Ti$_{8}$C$_{5}$ [No. 166]
functional: PBE
unit cell volume (hexagonal axes): 484.8 Å³
number of atoms in the cell: 39
volume per atom: 12.43 Å³

Ca$_{3}$SeO$_{6}$ [No. 148]
functional: r²SCAN+rVV10
unit cell volume (hexagonal axes): 363.9 Å³
number of atoms in the cell: 30

GdIn3 [Pm-3m]
functional: r²SCAN
unit cell volume (Z = 1): 100.1 Å³

Li$_{2}$V$_{2}$SeS$_{5}$ [No. 1]
functional: HSE06
unit cell volume: 233.7 Å³
number of atoms in the cell: 10
volume per atom: 23.37 Å³

W2Co3Ag [R-3m]
functional: EAM (force field)
unit cell volume (hexagonal axes): 251.5 Å³
number of formula units Z: 3
volume per atom: 13.97 Å³

Al$_{3}$N$_{2}$As [No. 44]
functional: MACE-MPA-0 (machine-learned potential)
unit cell volume: 163.8 Å³
number of atoms in the cell: 12
volume per atom: 13.65 Å³

In$_{6}$PAs$_{3}$Sb$_{2}$ [No. 156]
functional: PBEsol
unit cell volume (Z = 1): 357.3 Å³

FrAmI$_{3}$ [No. 63]
functional: r²SCAN+rVV10
unit cell volume: 920.2 Å³
number of formula units Z: 4

Cs$_{2}$TaBr$_{4}$F$_{2}$ [No. 12]
functional: r²SCAN+rVV10
unit cell volume (18 atoms): 571.5 Å³

YRu$_{2}$As$_{2}$ [No. 139]
functional: r²SCAN
unit cell volume: 174.6 Å³
number of formula units Z: 2
volume per atom: 17.46 Å³

Rb2SeI6 [Fm-3m]
functional: LDA
unit cell volume: 1305 Å³
number of formula units Z: 4

SrH2F4 [Fddd]
functional: r²SCAN
unit cell volume: 686.8 Å³
number of atoms in the cell: 56
volume per atom: 12.26 Å³

BePbN$_{2}$ [No. 187]
functional: PBE+D3(BJ)
unit cell volume: 57.75 Å³
number of atoms in the cell: 4

GeS$_{2}$ [No. 137]
functional: r²SCAN+rVV10
unit cell volume: 133.0 Å³
number of formula units Z: 2
volume per atom: 22.16 Å³

Ti$_{3}$Co$_{2}$Ga$_{3}$ [No. 189]
functional: r²SCAN+rVV10
unit cell volume (8 atoms): 112.2 Å³

Ba$_{3}$GeCl$_{2}$ [No. 62]
functional: HSEsol
unit cell volume: 863.8 Å³
number of formula units Z: 4